When Li2MnI4 in Cmmm is calculated with HSE06 hybrid DFT, the HSE06 band gap reduction on ferromagnetic spin alignment is 0.22 eV and the HSE06 band gap in the ferromagnetic state is 3.62 eV. When Cs3MnBr5 in I4/mcm is calculated with HSE06 hybrid DFT, the HSE06 band gap reduction on ferromagnetic spin alignment is 0.14 eV and the HSE06 band gap in the ferromagnetic state is 4.94 eV. We ran HSE06 hybrid DFT on tetragonal SrCrF4 in I4/mcm and found that its HSE06 band gap reduction on ferromagnetic spin alignment is 0.21 eV and its HSE06 band gap in the ferromagnetic state is 4.35 eV.